DFT results

Fe3TeI5 [Cm, monoclinic] by r2SCAN+U+rVV10 → volume of the conventional unit cell (Z = 6) 1801 Å³
CuZnW2O8 [P-1, triclinic] by r2SCAN+U → cell volume (Z = 2) 264.0 Å³
Se (selenium) [C2/m, monoclinic] by r2SCAN → unit cell volume 137.5 Å³, number of atoms in the cell 6
Li2BiSbO6 [P4/m, tetragonal] by PBE → unit cell volume 124.5 Å³, number of formula units Z 1
B1 indium antimonide by SCAN+rVV10 → cell volume V 219.6 Å³, number of atoms in the cell 8, volume per atom 27.46 Å³
Ti3O4F4 [C222, orthorhombic] by r2SCAN+U → unit cell volume (Z = 2) 270.6 Å³
AlN (aluminum nitride) by PBEsol → unit-cell volume 41.84 Å³, number of formula units Z 2
orthorhombic AgSCN [Pnnm] by r2SCAN → unit cell volume (Z = 4) 323.7 Å³, volume per atom 20.23 Å³
CdP4 [P21/c] by HSE06 → volume of the unit cell (Z = 2) 206.6 Å³
Cs2MoCl4F2 [C2/m, monoclinic] by r2SCAN+U+rVV10 → volume of the unit cell (18 atoms) 504.0 Å³
Lu2Bi2AsCl [P3m1, trigonal] by r2SCAN+D3(BJ) → conventional cell volume 337.6 Å³, number of atoms in the cell 12
Bi3AlSe6 [R3m, rhombohedral] by vdW-DF3-opt2 → conventional cell volume (hexagonal axes) 808.0 Å³, number of formula units Z 3
Tl2ZnSiTe4 [I-42m, tetragonal] by HSE06 → unit-cell volume (16 atoms) 502.2 Å³
Cd2Sb2O7 (cadmium pyroantimonate) [C2/m, monoclinic] by PBE → unit cell volume (Z = 2) 359.1 Å³
Ta3Nb2Mo [Cmmm] by MACE-MPA-0 (machine-learned potential) → unit cell volume 213.5 Å³, number of formula units Z 2
RhNiTi2Al4 [Imm2, orthorhombic] by r2SCAN → cell volume 459.1 Å³, number of atoms in the cell 32
Pb3HfZr2O9 [Cmmm, orthorhombic] by r2SCAN → unit-cell volume 428.7 Å³, number of formula units Z 2
Pd4PtCu4Zn [R3m, rhombohedral] by HSE06+D3 → cell volume V (hexagonal axes, 30 atoms) 385.5 Å³
Al4B2P5Sb [P3m1, trigonal] by PET-OMat-S (machine-learned potential) → cell volume V (12 atoms) 225.9 Å³, volume per atom 18.82 Å³
AlB5N6 [P3m1, trigonal] by PBE → conventional cell volume (12 atoms) 80.56 Å³
rhombohedral barium cyanamide by r2SCAN+rVV10 → volume of the unit cell (hexagonal axes, 72 atoms) 1408 Å³, volume per atom 19.55 Å³
NaLaAgSi3 [Fmmm, orthorhombic] by r2SCAN → unit-cell volume (Z = 8) 1071 Å³
YPd2Sb [I4/mmm, tetragonal] by r2SCAN → cell volume (8 atoms) 155.5 Å³
Rb2K2Nb2O7 [P-3m1, trigonal] by r2SCAN+rVV10 → volume of the conventional unit cell 273.1 Å³, number of formula units Z 1
Cs2NaVS4 [Fddd, orthorhombic] by PBE → unit cell volume (Z = 8) 2275 Å³, volume per atom 35.54 Å³
FeCo4Pd6Cu [Pmm2, orthorhombic] by EAM (force field) → unit-cell volume (12 atoms) 158.9 Å³
SrCuZn2Ga [Imm2, orthorhombic] by r2SCAN+D3(BJ)-ATM → unit cell volume (10 atoms) 191.1 Å³, volume per atom 19.11 Å³
InAl3AsP3 [R3m] by PET-OMAD-S (machine-learned potential) → cell volume (hexagonal axes, 24 atoms) 533.4 Å³
AgNCO [R3m, rhombohedral] by vdW-DF2 → unit cell volume (hexagonal axes, 12 atoms) 195.3 Å³
Pd15InB8 [Cm, monoclinic] by r2SCAN → volume of the conventional unit cell 623.5 Å³, number of atoms in the cell 48
AuZn3 [Pm-3m, cubic] by PW91 → unit-cell volume 59.43 Å³, number of formula units Z 1, volume per atom 14.86 Å³
Rb4K2Au4BrCl [Imm2, orthorhombic] by PBEsol → cell volume 750.9 Å³, number of formula units Z 2